Calculated properties

At the DFT-r2SCAN level, Al2CaTe4 (space group I422) shows an absolute entropy at 298.15 K of 281.26 J/(mol K). At the PET-OMAD-S (machine-learned potential) level, VAu3Te4 (space group P-43m) shows a frequency of the lowest Γ-point optical mode (negative values denote imaginary frequencies) of 38.17 cm⁻¹, a linear CTE α_avg (300 K) of 8.115 ppm/°C, a mean Gruneisen parameter ⟨γ⟩ (300 K) of 0.421, a CP(T = 300 K) of 193.28 J/(mol K) and an absolute entropy at 298.15 K of 364.96 J/(mol K). According to DFT-r2SCAN, NaPrSe2O8 (space group P-1) has a CV at 50 K of 54 J/(mol K), a CV at 100 K of 118 J/(mol K), a CV at 200 K of 186 J/(mol K), a CV at 298 K of 223 J/(mol K), a CV at 600 K of 271 J/(mol K) and a CV at 1000 K of 288 J/(mol K). At the PBEsol+DMFT level, NbHf2Sb (space group P4/mmm) shows an electronic specific-heat coefficient γ of 5.948 mJ/(mol K²). At the DFT-r2SCAN level, In8PtSc2 (space group P4/mmm) shows an E_hull of 17 meV atom⁻¹, a cohesive energy per atom of 3.43 eV/atom, a N(EF) of 0.39 per eV per atom, a γ_bare of 10.0 mJ/(mol K²), a volumetric mass density of 8.08 g/cm^3 and a formation energy E_f calculated with spin–orbit coupling (SOC) of -0.436 eV/atom. At the r²SCAN+rVV10 level, a-C:H (19 at.% H, density 2.819 g/cm³) (remark: a learned potential made the glass; the glass is under strong stress) shows a vibrational entropy at 300 K of 0.421 k_B per atom and a ZPVE of 204 meV atom⁻¹. According to DFT-r2SCAN, SnCuP (space group P-6m2) has an E_hull of 181 meV atom⁻¹, a cohesive energy per atom of 3.43 eV/atom, a N(EF) of 0.23 per eV per atom, a γ_bare of 1.62 mJ/(mol K²), a volumetric mass density of 6.24 g/cm^3 and a formation energy E_f calculated with spin–orbit coupling (SOC) of 0.086 eV/atom. According to r²SCAN, quasi-harmonic to first order, at constant pressure, with the electrons' part, if any, CsCl-type MoTa has a constant-pressure heat capacity Cp at 300 K computed with the r2SCAN functional of 48.4 J/(mol K). At the r²SCAN+rVV10 level, CaLi2Br4 (space group C2/m) shows a phonon entropy at 50 K of 51.1 J/(mol K), a phonon entropy at 100 K of 115.5 J/(mol K), a phonon entropy at 200 K of 209.3 J/(mol K), a phonon entropy at 298 K of 273.0 J/(mol K), a phonon entropy at 600 K of 390.6 J/(mol K) and a phonon entropy at 1000 K of 478.8 J/(mol K). At the PBEsol+DMFT level, TiInO2 (space group C2/m) shows an electronic specific-heat coefficient γ of 18.808 mJ/(mol K²). At the PBEsol, harmonic level, perovskite lanthanum hafnium oxynitride (LaHfO2N) shows a ratio of upper to lower edge frequency of the lowest phonon band gap (PBEsol, 1 if no gap) of 1.09, a harmonic ZPVE at the GGA-PBEsol level of 55.6 meV atom⁻¹ and a phonon entropy at 298 K calculated with the PBEsol functional of 121.0 J/(mol K). At the DFT-r2SCAN level, Zr4ZnSb (space group P4/mcc) shows an E_hull of 102 meV atom⁻¹, a cohesive energy per atom of 4.88 eV/atom, a N(EF) of 0.84 per eV per atom, a γ_bare of 11.82 mJ/(mol K²), a volumetric mass density of 7.13 g/cm^3 and a formation energy E_f calculated with spin–orbit coupling (SOC) of -0.417 eV/atom. According to PBEsol+DMFT, Co2RuScC (space group P4/mmm) (under biaxial strain of -2% in the (001) plane) has an electronic specific-heat coefficient γ of 15.050 mJ/(mol K²). According to DFT-r2SCAN, Ir2CaGe2 (space group I4/mmm) has a V(300 K) of 18.09 Å3/atom, a theoretical density at a temperature of 300 K of 10.46 g/cm^3, a bulk modulus without zero-point or thermal effects of 129 GPa, an inverse compressibility at 0 K of 127 GPa, an inverse compressibility at 300 K of 122 GPa and a constant-pressure heat capacity at 300 K of 120.0 J/(mol K). According to DFT-r2SCAN, Na2BaMgP2O8 (space group P-3) has a CV at 50 K of 45 J/(mol K), a CV at 100 K of 118 J/(mol K), a CV at 200 K of 202 J/(mol K), a CV at 298 K of 246 J/(mol K), a CV at 600 K of 309 J/(mol K) and a CV at 1000 K of 333 J/(mol K). At the r²SCAN+rVV10 level, Ba2BiZnS5 (space group Cmc21) shows an E_hull of 95 meV atom⁻¹, a cohesive energy per atom of 4.05 eV/atom, a N(EF) of 0.56 per eV per atom, a γ_bare of 11.97 mJ/(mol K²), a volumetric mass density of 5.04 g/cm^3 and a formation energy E_f calculated with spin–orbit coupling (SOC) of -1.342 eV/atom.